{"formula": "orthorhombic Fe15CoRb16F48", "sg": "No. 69", "xc": "r²SCAN+U", "unit cell volume [Å³]": 4653, "number of atoms in the cell": 320}
{"formula": "cubic SnZnRhRu", "sg": "No. 216", "xc": "r²SCAN+SOC", "unit cell volume [Å³]": 237.8, "number of atoms in the cell": 16, "volume per atom [Å³]": 14.86}
{"formula": "CaMg2Al20", "sg": "Cmcm", "xc": "DFT (r2SCAN)", "unit cell volume (92 atoms) [Å³]": 1604, "volume per atom [Å³]": 17.43}
{"formula": "monoclinic GaNF", "sg": "No. 12", "xc": "optB86b-vdW", "unit cell volume [Å³]": 228.5, "number of atoms in the cell": 12}
{"formula": "monoclinic TbNaSi2O6", "sg": "No. 14", "xc": "DFT (r2SCAN)", "unit cell volume (Z = 4) [Å³]": 534.8}
{"formula": "Cu2ZnSiO4", "sg": "P-3m1", "xc": "DFT (PBE)", "unit cell volume (8 atoms) [Å³]": 89.37}
{"formula": "orthorhombic HgIr2La3C2", "sg": "No. 47", "xc": "r²SCAN+rVV10", "unit cell volume [Å³]": 171.6, "number of formula units Z": 1}
{"formula": "tetragonal RuZr31O64", "sg": "No. 111", "xc": "DFT (r2SCAN)", "unit cell volume (96 atoms) [Å³]": 1078}
{"formula": "rhombohedral AgCaBr3", "sg": "No. 148", "xc": "optB86b-vdW", "unit cell volume (hexagonal axes) [Å³]": 874.5, "number of formula units Z": 6}
{"formula": "InGaSSe", "sg": "P-6m2", "xc": "PBE+D3(BJ)", "unit cell volume (8 atoms) [Å³]": 202.5}
{"formula": "rhombohedral SnZn2GeO6", "sg": "No. 146", "xc": "MACE-MPA-0+D3(BJ) (machine-learned potential)", "unit cell volume (hexagonal axes) [Å³]": 318.4, "number of atoms in the cell": 30, "volume per atom [Å³]": 10.61}
{"formula": "orthorhombic Hg3Na5Cs", "sg": "No. 63", "xc": "DFT (r2SCAN)", "unit cell volume [Å³]": 1264, "number of atoms in the cell": 36}
{"formula": "monoclinic Cu2K2GeS4", "sg": "No. 13", "xc": "r²SCAN+rVV10", "unit cell volume (Z = 2) [Å³]": 378.2}
{"formula": "tetragonal W7Ge3", "sg": "No. 123", "xc": "DFT (r2SCAN)", "unit cell volume (10 atoms) [Å³]": 164.0, "volume per atom [Å³]": 16.40}
{"formula": "hexagonal Mg3LaSb3", "sg": "No. 194", "xc": "HSEsol", "unit cell volume [Å³]": 424.9, "number of formula units Z": 2, "volume per atom [Å³]": 30.35}
{"formula": "NbIn2", "sg": "P4/mmm", "xc": "DFT (PBEsol)", "unit cell volume (Z = 1) [Å³]": 63.17}
{"formula": "tetragonal Cu3Ba2O4Cl2", "sg": "No. 139", "xc": "B3LYP", "unit cell volume [Å³]": 450.1, "number of atoms in the cell": 22}
{"formula": "monoclinic PaSr2Tl3S6", "sg": "No. 12", "xc": "r²SCAN+rVV10", "unit cell volume (24 atoms) [Å³]": 672.7}
{"formula": "Ga4N2PAs", "sg": "I-42m", "xc": "hybrid DFT (HSE06)", "unit cell volume (16 atoms) [Å³]": 255.5}
{"formula": "cubic CaCl2", "sg": "No. 225", "xc": "CHGNet 0.3.0 (machine-learned potential)", "unit cell volume (Z = 4) [Å³]": 308.1}
{"formula": "Ni3Be8B", "sg": "R3m", "xc": "DFT (r2SCAN)", "unit cell volume (hexagonal axes, Z = 3) [Å³]": 284.0}
{"formula": "Pb2MgS2Se", "sg": "P-3m1", "xc": "DFT (PBEsol)", "unit cell volume [Å³]": 142.6, "number of formula units Z": 1}
{"formula": "tetragonal Hf4N3", "sg": "No. 139", "xc": "PET-MAD-S 1.6 (machine-learned potential)", "unit cell volume [Å³]": 185.0, "number of atoms in the cell": 14}
{"formula": "HgSnSe", "sg": "Cmme", "xc": "PET-OMAD-S (machine-learned potential)", "unit cell volume (12 atoms) [Å³]": 310.3}
{"formula": "monoclinic Al3Ir2Mg2", "sg": "No. 12", "xc": "DFT (r2SCAN)", "unit cell volume [Å³]": 238.0, "number of formula units Z": 2}
{"formula": "rhombohedral SnSc2PbO6", "sg": "No. 146", "xc": "DFT (PBEsol)", "unit cell volume (hexagonal axes) [Å³]": 387.8, "number of atoms in the cell": 30}
{"formula": "LiIn2", "sg": "P-3m1", "xc": "DFT (PBE)", "unit cell volume (3 atoms) [Å³]": 69.26}
{"formula": "orthorhombic Zn3HgBeTe5", "sg": "No. 44", "xc": "PET-OMAD-S (machine-learned potential)", "unit cell volume [Å³]": 559.8, "number of atoms in the cell": 20}
{"formula": "monoclinic Zn2CdMg3S6", "sg": "No. 6", "xc": "DFT (r2SCAN)", "unit cell volume (Z = 1) [Å³]": 264.0, "volume per atom [Å³]": 22.00}
{"formula": "tetragonal Ir2CaO5", "sg": "No. 136", "xc": "DFT (r2SCAN)", "unit cell volume [Å³]": 378.9, "number of atoms in the cell": 32}
{"formula": "hexagonal AlGaTi4N2", "sg": "No. 187", "xc": "WC", "unit cell volume [Å³]": 102.9, "number of formula units Z": 1}
{"formula": "A15 Mo3Si", "sg": "Pm-3n", "xc": "SCAN", "unit cell volume [Å³]": 115.9, "number of atoms in the cell": 8}